DFT results

- In3As2Sb (space group P-3m1, trigonal), +2.4% uniaxial strain along [0001], other dimensions held: hybrid DFT (HSE06) density of states within about 0.2 eV of the Fermi level 0.357 states/eV per atom
- Ni6CaSi4 (space group P-6m2, hexagonal): DFT (r2SCAN) permittivity at 633 nm (ε1) 1.2, permittivity at 633 nm (ε2) 18
- Ca4Cu3In (space group Pmm2): DFT (r2SCAN) interband ε2 (3 eV) 4.5, interband ε2 (5 eV) 3.1
- chromium diboride (space group R-3m, rhombohedral): DFT (r2SCAN) (remark: with most of the surface rearranged) mean surface energy of the equilibrium shape 2.626 J/m², flatness of the equilibrium shape 1, elongation of the equilibrium shape 1.14, sphericity of the equilibrium shape 0.95, formation energy of a 5 nm particle -0.178 eV per atom
- RhCa4N (space group C2/c, monoclinic): DFT (r2SCAN) resistivity times mean free path along worst axis 48.0 ×10⁻¹⁶ Ω m²
- MnDy2BaO5 (space group Pnma, orthorhombic), at 600 K: r²SCAN+U frequency below which heat is carried (50%) 49 cm-1, frequency below which heat is carried (90%) 192 cm-1
- Rb2ZrW3O12 (space group C2): r²SCAN shifted to the HSE06 gap onset of direct absorption at 1 per μm 4.66 eV, computed onset above band gap 0.25 eV, onset of direct absorption at 10 per μm 5.15 eV, direct absorption at 589 nm 0.00 per μm, efficiency of an ideal solar cell 0.5 μm thick by direct absorption 0.0 %
- olivine-type Mg2GeS4, at 300 K: DFT (r2SCAN) lattice thermal conductivity (a) 2.9 W/(m K), lattice thermal conductivity (b) 4.1 W/(m K), lattice thermal conductivity (c) 5.5 W/(m K)
- TiZrS6 (space group Pm, monoclinic): r²SCAN+D3(BJ)-ATM formation energy -1.37 eV/atom
- RhAlCa2O6 (space group P21/c, monoclinic): DFT (r2SCAN) volume 10.7 Å³/atom
- Ga2Mn2Se5, nanosheet, two layers, parallel, Se over Se: BEEF-vdW computed band gap 0.00 eV
- CrSc2B6 (space group Pbam, orthorhombic): DFT (r2SCAN) colour CIELAB (L*) 73, colour CIELAB (a*) 1, colour CIELAB (b*) -1, colour CIELAB (C*) 2